Simulation summary

## AuScS2 in R-3m, temperature: 600, bands: hse06, carriers: holes, doping: 19
AMSET without the carriers' screening of phonons (r²SCAN's bands fitted to HSE06's, with spin-orbit coupling) results
S (AMSET, p = 10¹⁹ cm⁻³, T = 600 K): 280 μV K⁻¹
peak thermoelectric power factor (PF) for holes calculated with AMSET at 600 K: 5.8 μW/(cm K²)
peak thermoelectric power factor (PF) for holes along the most favorable axis calculated with AMSET at 600 K: 8.2 μW/(cm K²)
best-to-worst-axis S²σ ratio at 600 K from AMSET, at the hole concentration that maximises the best-axis S²σ: 1.7
dimensionless figure of merit at 600 K, optimized over hole concentration, for an assumed phonon thermal conductivity: 0.25